B2F2O3Pb (space group P31m) | r2SCAN+rVV10 | unit-cell volume (8 atoms): 81.76 Å³
CdHgTe2 (space group Pmn21) | MACE-MPA-0+D3(BJ) (machine-learned potential) | conventional cell volume: 281.6 Å³ | number of atoms in the cell: 8